DFT results

Compound  Space group  System  Functional  Result
Zr2Ir  I4/mcm  compare: structure  BEEF-vdW  formation energy in BEEF-vdW -0.658 eV per atom; spread of the formation energy over BEEF-vdW's ensemble 0.103 eV per atom; spread of the energy above the lower structure in its try's report 35 meV per atom; share of the ensemble in which it lies below the lower structure in its try's report 41 %
Cu2 Li1 Sn1  P6₃/mmc  compare: mixture  BEEF-vdW  formation energy in BEEF-vdW -0.172 eV per atom; spread of the formation energy over BEEF-vdW's ensemble 0.053 eV per atom; spread of the energy above the mixture of its competing phases 20 meV per atom; share of the ensemble in which it lies below the mixture of its competing phases 47 %